Computed values

cubic Ca6ZrO8 in Fm-3m by r2SCAN meta-GGA → r2SCAN Boltzmann-transport lattice thermal conductivity κl along the best-conducting direction at 300 K 7.47 W/m-K, relative increase in r²SCAN κ_lat at T = 300 K on removing phonon-isotope scattering 1.08 %
Ni7Cu2 in P-62m by MACE-MPA-0 (machine-learned potential) → mean atomic volume 11 Å3/atom
triclinic Bi14WO24 in P1, Cl interstitial by the study of a defect (r2SCAN, against HSE06's band edges) → defect formation energy at mid-gap under the most favorable growth conditions 0.67 eV, interstitial incorporation energy of chlorine from its elemental phase, with the Fermi level at the centre of the band gap -1.08 eV
monoclinic strontium metavanadate (SrV2O6) in C2/m, F incorporated on the O sublattice, most favourable growth environment for this defect, position 4i, (x, y, z) = (0.32, 0, 0.85) by r2SCAN with HSE06 band edges (remark: The perfect crystal gains by a distortion that a defect or a carrier set off in another calculation, so it is probably unstable at 0 K, and these numbers are for the undistorted form) → formation energy at the VBM for charge state +1 -2.41 eV, formation energy at the VBM for charge state 0 0.07 eV
MgAl2O4 in I-4 by DD-r2SCANH → theoretical electronic band gap 8.3 eV
tetragonal CuCdF4 in I4/mcm by the RPA on the spins' coupling (on r2SCAN+U's orbitals) (remark: too small to rank the orders) → RPA energy gain of ferromagnetic over antiparallel alignment 1 meV per magnetic atom
tetragonal BaRuGe (001) surface in P4/nmm, Ba termination above Ge by r2SCAN+rVV10 → mean of the two principal surface stresses (tension positive) 0.6 N/m
monoclinic Sr3Cu2Au4 in C2/m by r2SCAN meta-GGA → reflectivity at 450 nm 44 %, reflectivity at 550 nm 45 %, reflectivity at 633 nm 48 %, reflectivity at 650 nm 47 %
CrFePt2 in Pmm2 by DFT (PBEsol) (remark: not the ground state; doubtful) → magnetic moment 0.5 Bohr magnetons per atom
trigonal SnBi2Sb2 in P-3m1 by r2SCAN meta-GGA → mean atomic volume 32 Å3/atom
orthorhombic BaPt5Au7 in Imm2 by r2SCAN meta-GGA → absorption cross section per unit volume of a small sphere in water from 400 to 700 nm 19 μm²/μm³, absorption cross section per unit volume of a small sphere in water from 700 to 1350 nm 5.2 μm²/μm³
orthorhombic FeCoSi in Pnma, (010)-plane biaxial strain: +2.4% by HISS → theoretical electronic band gap 0.0 eV
zeta-vanadia by r2SCAN meta-GGA → vibrational free energy at 50 K 78 meV atom⁻¹, vibrational free energy at 100 K 77 meV atom⁻¹, vibrational free energy at 200 K 69 meV atom⁻¹, vibrational free energy at 298 K 54 meV atom⁻¹, vibrational free energy at 600 K -26 meV atom⁻¹, vibrational free energy at 1000 K -186 meV atom⁻¹
PaSnCl6 in R-3 by r2SCAN+rVV10 → zz component of the Sn electric-field-gradient tensor in its principal axis system -0.101 ×10²¹ V/m², Sn quadrupolar asymmetry parameter ηQ 0.00, zz component of the Cl electric-field-gradient tensor in its principal axis system 6.88 ×10²¹ V/m², Cl quadrupolar asymmetry parameter ηQ 0.40, magnitude of CQ(Cl) 13.6 MHz, highest Cl NQR frequency 6.97 MHz
monoclinic SrV2O2F8 in C2/m, holes in the valence band by r2SCAN+SOC (remark: The holes are so heavy that they may hop rather than move in bands, which the calculation assumes) → peak τ-scaled power factor σS²/τ at 300 K 18 ×10¹⁰ W/(m K² s), peak τ-scaled power factor σS²/τ at 600 K 22 ×10¹⁰ W/(m K² s), peak τ-scaled power factor σS²/τ at 900 K 21 ×10¹⁰ W/(m K² s)
orthorhombic barium orthothiosilicate (Ba2SiS4) in Ama2, constrained to the Sr2SiS4 lattice by TM → electron band mass 0.91 m₀
BaNi2As4 in Immm by r2SCAN meta-GGA → shortest Ni–As bond length 2.27 Å, shortest Ba–As bond length 3.50 Å
KSmO2 in R-3m, +2.25% uniaxial strain along [11-20], other dimensions held by HSE06 hybrid DFT → magnetic moment 1.2 Bohr magnetons per atom
tetragonal Ca5Ir2Bi in I4/mcm by r2SCAN meta-GGA → partial DOS of Ca 3d states at EF per eV and Ca atom 0.24, partial DOS of Ir 5d states at EF per eV and Ir atom 0.22, partial DOS of Bi 6s states at EF per eV and Bi atom 0.033, partial DOS of Bi 6p states at EF per eV and Bi atom 0.19
magnesium metagermanate ilmenite, Ge antisite on the Mg site by r2SCAN with HSE06 band edges (remark: further charges may be stable) → zero-phonon line (ZPL) for hole capture at q = 0 3.91 eV, lattice relaxation energy for hole capture by the 0 charge state 1.16 eV, mean energy of the phonons coupled to hole capture by a centre of charge 0 68 meV, Huang–Rhys factor (lower bound) for hole capture in the 0 charge state 16.9, free-to-bound emission peak (radiative hole capture, initial q = 0) 2.76 eV
B in Pnnm, at 300 K by r2SCAN meta-GGA → cutoff frequency for 50% of the phonon heat transport in 100 nm grains 224 cm-1, cutoff frequency for 90% of the phonon heat transport in 100 nm grains 435 cm-1
Ti3SSe5 in P3m1 by HSE06+D3(BJ) → elastic stiffness coefficient c33 64.15 GPa, elastic stiffness coefficient c44 25.74 GPa, Poisson's ratio νH in the Hill approximation 0.186
InGa7N8 in Cm, interstitial H by DD-RSH-CAM (remark: further charges may be stable) → charge-state transition level (+/-) referenced to the VBM 3.01 eV, charge-state transition level (+/-) under the CBM 0.06 eV
monoclinic Sc3Pd4Ga2 in C2/m by r2SCAN meta-GGA → wavelength of the reflectance dip 510 nm, reflectance at the dip 38 %
orthorhombic MnGeO4 in Cmmm, temperature: 300 by Boltzmann equation in the hybrid HSE06 → mean ratio of phonon linewidth to phonon frequency at 300 K from the Boltzmann equation with HSE06 force constants 0.79 %, off-diagonal fraction κOD/κL at 300 K from phonon Boltzmann transport at the HSE06 level 0.53 %
orthorhombic Ga2BAs2Sb in Imm2 by r2SCAN-L → theoretical smallest direct gap 1.106 eV
trigonal lithium iodide (LiI) in P-3m1, +0.5% uniaxial strain parallel to [1-100] by rev-vdW-DF2 → lowest q = 0 optical phonon frequency ν_opt (minus sign if imaginary) 47.46 cm-1
cubic Rb2ReI6 (111) surface in Fm-3m, 6.5 Å thick film by r2SCAN+SOC (remark: not the ground state) → surface electron affinity (EA) 4.3 eV
trigonal CsPbHoCl6 in P312 by r2SCAN+rVV10 → Cl 3p orbital occupancy per atom 5.5, Cl 3p-band center vs. VBM (occupied states) -1.61 eV
orthorhombic ordered Zr0.75Hf0.25O2 in Pmm2, [100]–[010] shear strain: +3% by DFT-LDA → theoretical electronic band gap 4.0 eV
monoclinic monocalcium gallate (CaGa2O4) in P21/c, (001) surface plane, 2 O termination above O, O, Ga, Ga, CaGa and Ga, from the bulk band edges by r2SCAN meta-GGA → surface electron affinity (EA) 3.9 eV
monoclinic Pb2GeF8 in C2/m by r2SCAN meta-GGA → Ge 4p orbital occupancy per atom 0.7, Ge 4p-band center vs. VBM (occupied states) -4.93 eV, F 2p orbital occupancy per atom 5.6, F 2p-band center vs. VBM (occupied states) -2.72 eV